Calculated properties

r²SCAN+rVV10 predicts that LaInS3 [Pnma, orthorhombic] has a cell volume of 438.2 Å³ and a number of formula units Z of 4.
DFT (r2SCAN) gives Cu4HfO4 [Immm, orthorhombic] a cell volume of 240.1 Å³ and a number of formula units Z of 2.
DFT (PBE) gives BeLa2Sb2Se [P-6m2, hexagonal] a cell volume (Z = 1) of 218.8 Å³.
hybrid DFT (HSE06) predicts that AcAlO3 [Pm-3m, cubic] has a cell volume (Z = 1) of 57.05 Å³ and a volume per atom of 11.41 Å³.
PET-OMat-S (machine-learned potential) gives FeGeAl [I4mm, tetragonal] a cell volume (Z = 2) of 80.27 Å³.
PET-OMat-S (machine-learned potential) gives MgScCu2 [P63/mmc] a cell volume of 134.6 Å³ and a number of formula units Z of 2.
r²SCAN+rVV10 predicts that BaSr(O2)2 [C2/m, monoclinic] has a cell volume of 180.4 Å³ and a number of formula units Z of 2.
DFT (r2SCAN) gives PuCuHg [Imma, orthorhombic] a cell volume (Z = 4) of 244.7 Å³.
DFT (PBEsol) predicts that lead indium tantalate (Pb2InTaO6) [I4/m, tetragonal] has a cell volume of 271.2 Å³ and a number of formula units Z of 2.
PBE+D3 predicts that tungsten tetrachloride (WCl4) [C2/m, monoclinic] has a cell volume (20 atoms) of 468.2 Å³.
PET-MAD-S 1.6 (machine-learned potential) predicts that AgGeF6 [P-1, triclinic] has a cell volume (8 atoms) of 104.7 Å³.
DFT (r2SCAN) gives Sc2MgHg [Fm-3m, cubic] a cell volume (16 atoms) of 349.3 Å³.
MACE-MPA-0 (machine-learned potential) gives Sc3As2Se [C2/c, monoclinic] a cell volume of 493.3 Å³, a number of atoms in the cell of 24 and a volume per atom of 20.55 Å³.
MACE-MPA-0 (machine-learned potential) predicts that Sr2AuO2Br [R-3m, rhombohedral] has a cell volume (hexagonal axes) of 426.9 Å³ and a number of formula units Z of 3.
DFT-LDA gives TiW2ZrSi4 [Pmm2, orthorhombic] a cell volume of 120.6 Å³ and a number of formula units Z of 1.
PET-MAD-S 1.6+D3(BJ) (machine-learned potential) predicts that RbKNaSb [P63mc, hexagonal] has a cell volume of 308.9 Å³ and a number of atoms in the cell of 8.
r²SCAN+U gives ZnFe5O8 [Pmma, orthorhombic] a cell volume of 304.1 Å³ and a number of atoms in the cell of 28.
EAM (force field) predicts that CoPt4Cu3 [P1, triclinic] has a cell volume of 105.1 Å³ and a number of formula units Z of 1.
hybrid DFT (HSE06) gives La7IrO12 [R-3, rhombohedral] a cell volume (hexagonal axes, 60 atoms) of 993.0 Å³.
DFT (r2SCAN) predicts that VPdNi2Ge2 [P4mm] has a cell volume (Z = 1) of 79.79 Å³ and a volume per atom of 13.30 Å³.
PBE+D3(BJ) gives SrAgAs [P63/mmc, hexagonal] a cell volume (6 atoms) of 145.3 Å³.
vdW-DF-C09 predicts that NaSr2SiI [P4mm, tetragonal] has a cell volume of 200.5 Å³, a number of atoms in the cell of 5 and a volume per atom of 40.09 Å³.
rMS-RPBEl gives ScPt2Cd [P4/mmm] a cell volume of 69.43 Å³ and a number of formula units Z of 1.
HISS predicts that NiFe8Pt3 [P2/m, monoclinic] has a cell volume of 165.4 Å³ and a number of atoms in the cell of 12.
Hartree-Fock gives Zn2Sb2O7 [C2/m, monoclinic] a cell volume of 318.7 Å³ and a number of formula units Z of 2.
SevenNet-0 (machine-learned potential) gives Pb2Mg3S4Se [R3m, rhombohedral] a cell volume (hexagonal axes, 30 atoms) of 843.2 Å³.
PET-OMat-S (machine-learned potential) predicts that Ti2CSi [Pmn21, orthorhombic] has a cell volume (Z = 2) of 98.23 Å³ and a volume per atom of 12.28 Å³.
OFR2 gives LiCoNiGe [F-43m, cubic] a cell volume of 172.1 Å³ and a number of atoms in the cell of 16.
DFT (PBEsol) gives Hf3ScTi4Sb4 [I4mm, tetragonal] a cell volume (24 atoms) of 472.0 Å³.
r²SCAN+rVV10 predicts that YCo2Si2 [I4/mmm, tetragonal] has a cell volume of 143.4 Å³ and a number of atoms in the cell of 10.
DFT (PBEsol) gives half-Heusler HfRhAs a cell volume of 217.4 Å³ and a number of formula units Z of 4.
r²SCAN+rVV10 predicts that HgZnCl4 [I-4] has a cell volume of 314.9 Å³ and a number of formula units Z of 2.